DFT results

compound; symmetry; case; theory; remark; result
Pd2AgSn; Fm-3m; -; r2SCAN meta-GGA; -; "shear modulus μ 26.9 GPa; Young's modulus E 75.9 GPa; Poisson's ratio ν 0.41; density ρ 10.9 g/cm³; inverse volume compressibility 144 GPa; universal anisotropy 11"
amorphous Ge25Te75; -; -; r2SCAN+rVV10; "a learned potential made the glass; this method failed its lab check; its conductivities tend to be low"; "k_AF (T = 300 K) 0.128 W/mK; α(300 K) 0.110 mm²/s"
non-crystalline Ge36Se36Te28; -; -; r2SCAN+rVV10; a learned potential made the glass; "Born effective charge averaged over Ge atoms 2.23 e; Born effective charge averaged over Se atoms -1.67 e; Born effective charge averaged over Te atoms -0.77 e"
Bi5Sb2O12; C2/m; -; r2SCAN meta-GGA; -; density of states at the Fermi energy 0.082 per eV per atom
Hf2PdNi3Al2; P-4m2; Fe_{Ni} center (site 2 of 3), 1 in 12; PET-OMat-S (machine-learned potential); -; substitution energy 0.54 eV
CuZn4; Cm; -; r2SCAN meta-GGA; -; "hyperbolic bandwidth 0.00 eV; absorptive part ε_2 of the interband dielectric function averaged from 800 to 2500 nm 35"
(0001)-oriented RbYO2 surface; R-3m; terminated by half a layer of Rb over O, from the bulk band edges; r2SCAN meta-GGA; The ionisation energy lies outside the usual range, so it may be wrong; surface electron affinity χ -2.57 eV
GeSSe; P2; -; r2SCAN+D3(BJ); -; K_0 30 GPa